Simulation summary

Ti₂CrCoRh₂Al₂ (P4̄m2, tetragonal) | DFT-r2SCAN | ε″ (interband, 0.5 eV): 22 | ε″ (interband, 0.75 eV): 31 | ε″ (interband, 1 eV): 27 | ε″ (interband, 1.25 eV): 25 | ε″ (interband, 1.5 eV): 24 | ε″ (interband, 2 eV): 24
Sr₃Sn₂Ge₂ (Immm, orthorhombic) | DFT-r2SCAN | ε″ (interband, 3 eV): 15 | ε″ (interband, 5 eV): 5.7
YIrAl4Ge2 (R-3m) | DFT-r2SCAN | ε″ (interband, 3 eV): 13 | ε″ (interband, 5 eV): 9.6
Ni₅AlSi₂ (Pbam, orthorhombic) | DFT-r2SCAN | ε″ (interband, 0.5 eV): 105 | ε″ (interband, 0.75 eV): 36 | ε″ (interband, 1 eV): 26 | ε″ (interband, 1.25 eV): 22 | ε″ (interband, 1.5 eV): 24 | ε″ (interband, 2 eV): 17
CaAu₄Ga₂Al (R3̄m, rhombohedral) | DFT-r2SCAN | ε″ (interband, 3 eV): 9.3 | ε″ (interband, 5 eV): 3.9
NiPd₆Cu (P4/mmm, tetragonal) | DFT-r2SCAN | ε″ (interband, 3 eV): 10 | ε″ (interband, 5 eV): 5.2
Sr₂Sn₃Ge (Pmm2, orthorhombic) | DFT-r2SCAN | ε″ (interband, 3 eV): 10 | ε″ (interband, 5 eV): 5.6
HfTiZnIn (P4mm) | DFT-r2SCAN | ε″ (interband, 3 eV): 12 | ε″ (interband, 5 eV): 12